DFT results

1. Pt5ZnP (P4/mmm), (001) surface: r2SCAN work function 5.43 eV
2. CsBrCl2 (R-3m): HSE06 elastic constant C13 3.51 GPa, elastic constant C33 27.59 GPa, elastic constant C44 3.62 GPa, Poisson's ratio (Hill average) 0.295, longitudinal speed of sound in a polycrystal 2.165 km/s, transverse speed of sound in a polycrystal 1.167 km/s
3. Pa2NpO6 (P-3m1): r2SCAN formation energy -3.86 eV/atom
4. langasite-type Sr3Fe3SbSi2O14: r²SCAN+U field gradient Vzz (Sb) -3.00 ×10²¹ V/m², field gradient's asymmetry (Sb) 0.04, quadrupole coupling size (Sb) 39.4 MHz, highest NQR line (Sb) 11.8 MHz, field gradient Vzz (Si) -2.74 ×10²¹ V/m², field gradient's asymmetry (Si) 0.00
5. BaPdGa2Ge (I4mm): r2SCAN states at the Fermi level per eV per atom of its element (Ba 5d) 0.37, states at the Fermi level per eV per atom of its element (Pd 4d) 0.22, states at the Fermi level per eV per atom of its element (Ga 4s) 0.10, states at the Fermi level per eV per atom of its element (Ga 4p) 0.32, states at the Fermi level per eV per atom of its element (Ge 4s) 0.024, states at the Fermi level per eV per atom of its element (Ge 4p) 0.42
6. KNbO3–Sr0.5Pb0.5HfO3 heterointerface grown on Sr0.5Pb0.5HfO3(001): a dielectric-dependent hybrid + spin-orbit coupling hole barrier from the first layer into the second -0.467 eV, calculated first layer's gap 2.697 eV, calculated second layer's gap 4.271 eV
7. CaLa2O4 (Pnma), (101) surface, ending in LaO over Ca: r2SCAN filled surface states above valence top 0.20 eV, empty surface states below conduction bottom 0.35 eV, tensile surface stress averaged over directions -1.0 N/m
8. LiNbRhTl (F-43m): mBJ hole mass (harmonic mean over directions) 0.302 m_e
9. Mg3Ag5 (P4/mmm): r2SCAN width of hyperbolic range 0.00 eV, mean interband ε2 from 800 to 2500 nm 30
10. AgPdS4 (P2/c): r2SCAN width of hyperbolic range 0.00 eV, mean interband ε2 from 800 to 2500 nm 6.2
11. wurtzite AlN (P63mc), Ge–Ga complex (Ge_Al–Ga_Al): HSE06 (remark: shallow levels aren't counted) highest stable charge 1 e, lowest stable charge -1 e
12. Zr2MoSi2 (P4/mbm): r2SCAN formation energy -0.84 eV/atom
13. SrP5 (Pnma): r2SCAN mean Bader basin volume (Sr) 19.3 Å³, mean Bader basin volume (P) 22.1 Å³
14. Ti4GeN3 (10-10) surface (P63/mmc): r²SCAN+rVV10 work function 3.19 eV
15. CsYTe3O8 (R-3): B3LYP formation energy -1.75 eV/atom
16. SrPd4O8 (R-3m), at 600 K: r2SCAN frequency below which heat is carried (50%) 87 cm-1, frequency below which heat is carried (90%) 272 cm-1
17. crystalline CuRu on top of a-HfSiO4, with 7 O/nm² at the interface: r²SCAN with HSE06 band edges (remark: a learned potential made the glass; doubtful) hole barrier 2.784 eV
18. BaSn4Bi2 (C2/m): r²SCAN+rVV10 electrons per atom (filled shells, Bi 6s) 1.9, band centre from the Fermi level (filled shells, Bi 6s) -10.80 eV, electrons per atom (filled shells, Bi 6p) 3.4, band centre from the Fermi level (filled shells, Bi 6p) -2.53 eV
19. Y4Pt2O (P21/m): r2SCAN reflectance (450 nm) 33 %, reflectance (550 nm) 46 %, reflectance (633 nm) 54 %, reflectance (650 nm) 55 %
20. Sr3TiMo2O9 (C2): r²SCAN+U elastic constant (C46) -18.9 GPa
21. NiAs-type TiSb (10-12) surface (P63/mmc): r2SCAN work function 4.12 eV
22. MoCrNi2 (P4/mmm): r²SCAN + spin-orbit coupling orbital moments (spins along c, Cr) -0.011 μB, orbital moments (spins along c, Ni) 0.009 μB, orbital moments (spins along a, Ni) 0.004 μB
23. NiPd6Pt2 (C2/m): r²SCAN + spin-orbit coupling orbital moments (spins along b, Ni) 0.059 μB
24. TaIrAl2 (P4/mmm): r2SCAN electrons per atom (filled shells, Ta 5d) 4.2, band centre from the Fermi level (filled shells, Ta 5d) -2.46 eV, electrons per atom (filled shells, Ir 5d) 8.2, band centre from the Fermi level (filled shells, Ir 5d) -3.82 eV, electrons per atom (filled shells, Al 3p) 2.2, band centre from the Fermi level (filled shells, Al 3p) -4.55 eV
25. Ba4IrAuI2 (P2/m): r²SCAN+rVV10 colour CIELAB (L*) 53, colour CIELAB (a*) 3, colour CIELAB (b*) -7, colour CIELAB (C*) 7
26. MgPbCdZnTe4 (P2/m): HSE06 (remark: doubtful: the gap is so narrow that the bands may be inverted) electron effective mass 0.66 m_e
27. MgCdTe2 (Cm): r²SCAN and r²SCAN+rVV10 (remark: signs depend on the cell's orientation) ions' part of the Pockels coefficient (r11) 0.61 pm/V, ions' part of the Pockels coefficient (r42) -0.53 pm/V, ions' part of the Pockels coefficient (r23) -0.50 pm/V, ions' part of the Pockels coefficient (r31) -0.30 pm/V, ions' part of the Pockels coefficient (r53) -0.21 pm/V, ions' part of the Pockels coefficient (r21) -0.23 pm/V
28. scheelite-type LuVO4 (I41/a), +2.4% uniaxial strain along [100], other dimensions held: PBEsol (remark: doubtful) hole mass (harmonic mean over directions) 2.062 m_e
29. CaPdGa2 (Cmcm): r2SCAN electrons per atom (filled shells, Pd 4d) 9.3, band centre from the Fermi level (filled shells, Pd 4d) -3.51 eV, electrons per atom (filled shells, Ga 4s) 1.3, band centre from the Fermi level (filled shells, Ga 4s) -6.33 eV, electrons per atom (filled shells, Ga 4p) 2.4, band centre from the Fermi level (filled shells, Ga 4p) -2.72 eV
30. LiAu3Ga (P21/m): r2SCAN volume 16.0 Å³/atom
31. Ag2ZnSnTeS3 (Cm): r²SCAN+rVV10 and r²SCAN mean electronic permittivity 8.03
32. SrHSBr (P63mc): HSE06 volume 30.1 Å³/atom